Computed values

Crystal & Symmetry & Theory & Remark & Result \\
\hline
CsRb$_{3}$K$_{2}$As$_{2}$ (cesium rubidium potassium arsenide) & #156 & GGA-PBEsol & - & unit cell volume 322.9 Å³; number of formula units Z 1 \\
perovskite BaSnO$_{3}$ & - & r2SCAN+rVV10 & - & unit cell volume 69.85 Å³; number of formula units Z 1 \\
VFe$_{5}$ intermetallic & #65 & N12 & doubtful & unit cell volume 132.9 Å³; number of atoms in the cell 12; volume per atom 11.07 Å³ \\
Fe$_{3}$Co$_{3}$Pt$_{2}$ intermetallic & #99 & MACE-MPA-0 (machine-learned potential) & - & unit cell volume 101.6 Å³; number of atoms in the cell 8 \\